Computed values

BaIrGa2 [Cmmm] by DFT (r2SCAN) -> unit cell volume 372.7 Å³, number of formula units Z 4
Ni₄CaAs₃ [Pnma] by DFT (r2SCAN) -> unit cell volume (Z = 4) 495.0 Å³, volume per atom 15.47 Å³
Na₂RbGd₃S₆ [C2/m] by DFT-PBEsol -> unit cell volume 587.6 Å³, number of formula units Z 2
CdSb₂ [I4₁22] by DFT (LDA) -> unit cell volume (12 atoms) 360.5 Å³
Mg₂Cd₃Se₄Te [R3m] by PET-OMAD-S+D3(BJ) (machine-learned potential) -> unit cell volume (hexagonal axes) 828.6 Å³, number of formula units Z 3
C2H4N2Te2 [P21/c] by HSE06+D3 -> unit cell volume (Z = 2) 330.3 Å³, volume per atom 16.52 Å³
Cs₂GeF₂Br₂Cl₂ [Fmmm] by hybrid DFT (HSE06) -> unit cell volume (Z = 4) 1137 Å³
GaCuMg₂Se₄ [C2] by DFT-PBEsol -> unit cell volume 379.2 Å³, number of atoms in the cell 16
AgErTe₂ [P4̄2₁m] by CHGNet 0.3.0 (machine-learned potential) (remark: doubtful: it relaxed to a cell whose proportions differ from the given one's by over 8%) -> unit cell volume 241.3 Å³, number of formula units Z 2, volume per atom 30.16 Å³
SnHf₃Ba₄O₁₂ [P4/mmm] by r²SCAN-L -> unit cell volume (20 atoms) 288.3 Å³
Zn₄BeSe₃Te₂ [Imm2] by DFT (r2SCAN) -> unit cell volume 476.3 Å³, number of formula units Z 2
Pd₃Pt₄CoSi₈ [Pm] by DFT (r2SCAN) -> unit cell volume (16 atoms) 232.2 Å³
orthorhombic nickel germanide [Pnma] by SOGGA11 -> unit cell volume 115.3 Å³, number of formula units Z 4
Ti₂ZrBa₃O₉ [Cmmm] by rigid-ion Morse (force field) -> unit cell volume 404.0 Å³, number of formula units Z 2
Fe₂PbKBr₈ [C2/m] by r²SCAN+U+rVV10 -> unit cell volume (Z = 2) 818.4 Å³
K₂SrNiN₆O₁₂ [Fm3̄] by r²SCAN+U -> unit cell volume (88 atoms) 1151 Å³, volume per atom 13.08 Å³
NaPrSe₂O₈ [P1̄] by DFT (r2SCAN) -> unit cell volume 342.2 Å³, number of atoms in the cell 24
InAlGa₂P₂Bi₂ [Amm2] by DFT (r2SCAN) -> unit cell volume 433.6 Å³, number of formula units Z 2
ZnPt₃ [Cmmm] by DFT (r2SCAN) -> unit cell volume 118.4 Å³, number of formula units Z 2
C2ZnN2 [I-42d] by rVV10 (remark: doubtful: it relaxed to a cell whose proportions differ from the given one's by over 8%) -> unit cell volume (40 atoms) 766.5 Å³, volume per atom 19.16 Å³
Fe₄YLaB₄ [P4/mmm] by DFT (r2SCAN) -> unit cell volume (Z = 1) 128.6 Å³
GeNCl [P4/nmm] by r²SCAN+D4 -> unit cell volume (6 atoms) 111.5 Å³, volume per atom 18.59 Å³
Zn₅CdSTe₅ [P3m1] by DFT-PBEsol -> unit cell volume (Z = 1) 328.7 Å³
Mo₃WS₈ [Imm2] by DFT (LDA) -> unit cell volume 404.3 Å³, number of formula units Z 2, volume per atom 16.85 Å³